We ran r2SCAN+rVV10 on La4Bi2N2Se in C2/m and found that its bulk elastic modulus is 39 GPa. We ran DFT (r2SCAN) on CoNi2Pt8 in C2/m and found that its atomic volume is 14 Å3/atom.